First-principles data

Formula  Space group  Functional  Result
Co4Pt  I4/m  GGA-PBEsol  room-temperature resistivity 4.6 uOhm cm
Pb3MgSe4  P4/mmm  r²SCAN  cell volume per atom 27.7 A^3/atom
BaSn2Bi3  Pmmn  r²SCAN+rVV10  DOS(E_F) (with SOC) 0.39 per eV per atom
AgRhO3  R-3  r²SCAN  magnetic moment per atom 0.00 Bohr magnetons per atom